{"formula": "trigonal CaRe2O8 (calcium perrhenate)", "sg": "No. 164", "xc": "r²SCAN", "magnetic moment [μB per formula unit]": 0.00}
{"formula": "cubic KBaHfWO6", "sg": "No. 216", "xc": "r2SCAN+rVV10", "magnetic moment [μB per formula unit]": 0.00}
{"formula": "monoclinic Cu3ZnO4", "sg": "No. 13", "xc": "r²SCAN", "magnetic moment [μB per formula unit]": 0.00}
{"formula": "Fe5Ni3", "sg": "Cmmm", "xc": "r²SCAN", "magnetic moment [μB per formula unit]": 15.05}
{"formula": "double perovskite calcium magnesium tungstate", "xc": "r2SCAN+rVV10", "magnetic moment [μB per formula unit]": 0.00}
{"formula": "Zn8Te7S", "sg": "F-43m", "xc": "r2SCAN+rVV10", "magnetic moment [μB per formula unit]": 0.00}
{"formula": "monoclinic YNb3O6", "sg": "No. 8", "xc": "PBEsol", "magnetic moment [μB per formula unit]": 0.00}
{"formula": "La3Ta3N8", "sg": "Pc", "xc": "r²SCAN", "magnetic moment [μB per formula unit]": 0.00}
{"formula": "wollastonite (calcium metasilicate)", "sg": "No. 2", "xc": "r²SCAN", "magnetic moment [μB per formula unit]": 0.00}
{"formula": "Sc4NiGe8", "sg": "Pmm2", "xc": "r²SCAN", "magnetic moment [μB per formula unit]": 0.00}
{"formula": "tetragonal CoIr3", "sg": "No. 123", "xc": "r²SCAN", "magnetic moment [μB per formula unit]": 2.03}
{"formula": "trigonal Ni8AuCoSn2", "sg": "No. 156", "xc": "WC", "remark": "another spin order may be lower", "magnetic moment [μB per formula unit]": 2.53}
{"formula": "orthorhombic Cs3AsTe4", "sg": "No. 62", "xc": "r2SCANh", "magnetic moment [μB per formula unit]": 0.00}
{"formula": "barite-type barium selenate", "xc": "r2SCAN+rVV10", "magnetic moment [μB per formula unit]": 0.00}
{"formula": "YbB6", "sg": "Pm-3m", "xc": "r²SCAN", "magnetic moment [μB per formula unit]": 0.00}
{"formula": "rhombohedral TlBiTe2 (thallium bismuth telluride)", "sg": "No. 160", "xc": "r²SCAN", "magnetic moment [μB per formula unit]": 0.00}